[r2SCAN] Pb3Zr2HfO9 [P3m1]: direction-averaged hole mass mh (harmonic mean) = 0.904 m0